Computed values

At the HSE06 hybrid DFT level, a (100) slab of HfTaC₂ [P4/nmm] (t_film = 8.0 Å) (remark: doubtful: it includes the strain energy of another functional's geometry) shows a specific surface energy of 3.68 J/m2.

According to r2SCAN meta-GGA, a (110) slab of Li₂CaGe [Fm-3m] (t_film = 11.6 Å) has a specific surface energy of 0.81 J/m2.

At the r2SCAN meta-GGA level, the (10-12) surface of Sr3HfTi2O9 [P-3m1] (ending in half a plane of O over Sr3HfTi2O3) shows a specific surface energy of 1.30 J/m2.

According to r2SCAN+rVV10, a (0001) slab of L11 AgSbTe₂ (outermost layer a half layer of Ag, subsurface Te) has a specific surface energy of 0.50 J/m2.

At the GGA-PBEsol level, a (100) slab of Pt₂GeSn [Pmmn] (t_film = 11.9 Å) shows a specific surface energy of 1.16 J/m2.

According to r2SCAN+rVV10, a (10-10) slab of BaSrAs₂ [P-62m] (outermost layer Ba, subsurface 2 As) has a specific surface energy of 0.90 J/m2.

At the r2SCAN meta-GGA level, a (10-10) slab of Pt₅Al [P-62m] (t_film = 4.1 Å) shows a specific surface energy of 2.11 J/m2.

At the r2SCAN meta-GGA level, the (100) surface of La6Rh5 [Amm2] shows a specific surface energy of 0.82 J/m2.

At the r2SCAN+U level, a (010) slab of RbMnO₂ [P-1] (outermost layer Rb, subsurface Rb and 3 O) shows a specific surface energy of 0.31 J/m2.

According to r2SCAN+rVV10, a (10-1) slab of Ba₂VSe₄ [P2₁/m] (outermost layer Ba, subsurface Se) has a specific surface energy of 0.39 J/m2.

At the HSE12 level, a (100) slab of NaO₂Cl [C2/c] (t_film = 14.5 Å) (remark: doubtful: it includes the strain energy of another functional's geometry) shows a specific surface energy of 0.15 J/m2.

At the HSEsol+SOC level, the (100) surface of CsRbBr2F2 [I4mm] (4.2 Å film) (remark: doubtful: it includes the strain energy of another functional's geometry) shows a specific surface energy of 0.18 J/m2.

At the GGA-PBEsol level, the (100) surface of Ba2Cu2O3 [C2/m] (12.9 Å film) shows a specific surface energy of 0.52 J/m2.

At the r2SCAN meta-GGA level, a (001) slab of Ta₅Zn [P2₁/m] shows a specific surface energy of 1.28 J/m2.

At the r2SCAN+rVV10 level, the (111) surface of ZnZrNb2O8 [P2] shows a specific surface energy of 1.44 J/m2.

According to r2SCAN+rVV10, a (01-18) slab of HgPoS₂ [R-3m] (remark: perhaps lowered by a distortion) has a specific surface energy of 0.36 J/m2.